DFT (PBEsol) gives α-NaS [#189] a cell volume of 262.7 Å³ and a number of atoms in the cell of 12.